Q: What does r²SCAN+rVV10 give for rhombohedral BaNi$_3$ (R$\bar{3}$m, rhombohedral)?
A: The cell volume V (hexagonal axes) is 226.7 Å³ and the number of atoms in the cell is 12.

Q: What does MACE-MPA-0+D3(BJ) (machine-learned potential) give for monoclinic AsIn$_6$P$_4$Sb (Cm, monoclinic)?
A: The cell volume V is 660.2 Å³ and the number of atoms in the cell is 24.

Q: What does DFT (PBEsol) give for tetragonal RuTi$_2$W (P4/mmm, tetragonal)?
A: The cell volume V is 59.25 Å³ and the number of atoms in the cell is 4.

Task: estimate the DFT (PBEsol) result for NbW4MoC6 (P-6m2).
Answer: cell volume V (12 atoms) 125.0 Å³

Q: What does DFT (r2SCAN) give for tetragonal Ga$_2$Te$_5$ (I4/m, tetragonal)?
A: The cell volume V (Z = 2) is 459.2 Å³ and the volume per atom is 32.80 Å³.

Task: estimate the GFN1-xTB (tight binding) result for tetragonal AlGa$_2$InP$_4$ (P$\bar{4}$2m, tetragonal).
Answer: cell volume V 182.9 Å³ and number of atoms in the cell 8

Task: estimate the DFT (r2SCAN) result for orthorhombic O$_8$RuSr$_4$Ti (Cmmm, orthorhombic).
Answer: cell volume V 386.1 Å³ and number of formula units Z 2

Q: What does DFT (LDA) give for GeSb2Se2Te2 (R3m)?
A: The cell volume V (hexagonal axes) is 564.5 Å³ and the number of atoms in the cell is 21.